Computed values

* CdSc2Se4 (space group Fd-3m): r²SCAN+rVV10 effective hole mass m_h* along the direction of largest mass 0.71 m₀, VB1–VB2 splitting at the VBM 0.00 eV, minimum energy separation to the next conduction band for states near the CBM 0.73 eV, smallest separation ΔE_min to the next band for near-edge hole states 0.00 eV, mean effective mass m* of the heavier charge carrier 0.71 m₀
* PbBeGeO4 (space group Cm): a learned potential energy difference E_alt − E_crystal for the most stable alternative structure found by a search (both relaxed solely with a machine-learning potential) -14 meV per atom
* zinc-blende cadmium telluride, +2.4% [110] uniaxial strain: r²SCAN effective mass of electrons 0.09 m₀; vs experiment: unstrained CdTe (zincblende, F-43m): electron mass 0.096 m_e (298 K)
* Sn3TeI2Br2 (space group P-3m1): r²SCAN+rVV10 frequency of the lowest-lying optic mode at the zone centre 12 cm-1, ω_max(Γ) with LO–TO splitting 156 cm-1, mean infrared-active phonon frequency 15 cm-1
* half-Heusler TiCoAs (space group F-43m): LDA wavenumber of the lowest-lying optical phonon at the Brillouin zone centre (negative if imaginary) 266.5 cm-1
* cubic LAO, (111) plane strained biaxially by -2%: r²SCAN effective mass of electrons 0.54 m₀
* Y3Al2Si4 (space group P-6m2): isotropic Eliashberg theory in r²SCAN isotropic Migdal–Eliashberg critical temperature 3.6 K
* LuHfCo6B4 (space group P6/mmm): r²SCAN G 152.4 GPa, Young's modulus (Y) 379 GPa
* Rb2MnCl6 (space group Fm-3m): r²SCAN+U calculated density 2.98 g/cm³, energy relative to competing phases -30 meV per atom
* heazlewoodite-type trinickel diselenide: GGA-PBE electronic density of states near the Fermi level (within about 0.4 eV) 0.487 states/eV per atom
* ε-indium monoselenide, free-standing 2D crystal, 2 monolayers: PET-OMAD-S+D3(BJ) (machine-learned potential) cleavage energy 0.5 J m⁻²
* CsAuC2 (space group P42/mmc): HSE mean atomic volume 31 Å^3/atom